Simulation summary

A C-on-As substitution in tetragonal ordered BeSn<sub>0.5</sub>Si<sub>0.5</sub>As<sub>2</sub> (space group I-4) was studied in r²SCAN with HSE06 band edges, where its (1−/0) defect level above the top of the valence band equals 0.03 eV and its (1−/0) defect level below the bottom of the conduction band equals 1.28 eV. Within HSE, hexagonal ZnKAs (space group P6<sub>3</sub>/mmc) is found to have a calculated minimum direct band gap of 1.08 eV, a density of 3.71 g cm⁻³ and a decomposition energy ΔE<sub>d</sub> (compound minus competing phases) of -91 meV atom⁻¹.